1. rock-salt TiN (Fm-3m): DFT (PBEsol) cell volume V (8 atoms) 74.30 Å³, volume per atom 9.287 Å³
2. RuCo2NiSi8 (Pmmm): r2SCAN meta-GGA unit cell volume (12 atoms) 158.1 Å³, volume per atom 13.17 Å³
3. MoSI (F-43m): r2SCAN meta-GGA unit cell volume (Z = 16) 1148 Å³
4. aluminum gallium selenide (Al3GaSe8) (P1): PET-OMat-S+D3(BJ) (machine-learned potential) unit cell volume (12 atoms) 299.0 Å³
5. CaMg2Sb2O8 (P-3): r2SCAN meta-GGA unit cell volume (13 atoms) 209.3 Å³
6. Y4SiPSe2 (P2/m): HSE06 hybrid DFT volume of the conventional unit cell (Z = 1) 191.5 Å³
7. AgCu2Al2 intermetallic (Cm): HSE06 hybrid DFT unit cell volume (10 atoms) 141.8 Å³, volume per atom 14.18 Å³
8. zirconium nitride (Zr3N2) (R-3m): AM05 cell volume V (hexagonal axes) 212.7 Å³, number of atoms in the cell 15
9. magnesium zinc oxide (Mg3Zn5O8) (Pm): r2SCAN meta-GGA unit cell volume 189.4 Å³, number of atoms in the cell 16, volume per atom 11.84 Å³
10. barium chloride (BaCl4) (P-1): r²SCAN+rVV10 unit cell volume (10 atoms) 278.9 Å³
11. C14H16CdN2O6 (P21/c): r²SCAN+rVV10 volume of the conventional unit cell 727.0 Å³, number of atoms in the cell 78, volume per atom 9.320 Å³
12. strontium zirconium niobium oxide (Sr2ZrNbO6) (P4/mmm): SevenNet-0 (machine-learned potential) unit-cell volume 142.6 Å³, number of formula units Z 1
13. LiAg2 intermetallic (P-3m1): PET-OMat-S (machine-learned potential) unit cell volume (Z = 1) 50.65 Å³, volume per atom 16.88 Å³
14. rubidium potassium niobium oxide (Rb2KNb3O9) (P3m1): r2SCAN meta-GGA volume of the conventional unit cell (15 atoms) 202.0 Å³, volume per atom 13.47 Å³
15. wurtzite InP (P63mc): PBE+D2 volume of the unit cell (4 atoms) 99.58 Å³
16. calcium indium gallium silicide (Ca4InGa5Si2) (Imm2): HSE12s cell volume V 566.2 Å³, number of formula units Z 2, volume per atom 23.59 Å³
17. MgAl2O4 (P4122): r2SCAN meta-GGA unit cell volume (Z = 4) 258.7 Å³
18. Zn2Pb2As3P (C2): N12 volume of the conventional unit cell 410.7 Å³, number of atoms in the cell 16, volume per atom 25.67 Å³
19. IrPtNi2Al4 (C2/m): PET-OMat-S (machine-learned potential) conventional cell volume 212.5 Å³, number of atoms in the cell 16, volume per atom 13.28 Å³
20. scandium zirconium oxide (Sc2Zr5O13) (R3): r2SCAN meta-GGA conventional cell volume (hexagonal axes) 1378 Å³, number of atoms in the cell 120, volume per atom 11.48 Å³
21. Rb3Ag3P2 (R-3m): r²SCAN+rVV10 unit cell volume (hexagonal axes) 669.1 Å³, number of atoms in the cell 24
22. bismuth indium sulfide (BiInS2) (R-3m): r2SCAN meta-GGA volume of the unit cell (hexagonal axes) 315.2 Å³, number of formula units Z 3
23. Ti2CuAl (P4/mmm): MACE-MPA-0 (machine-learned potential) conventional cell volume 60.51 Å³, number of atoms in the cell 4
24. zirconium silicide (Zr5Si4) (Pnma): r2SCAN meta-GGA volume of the unit cell (Z = 4) 667.4 Å³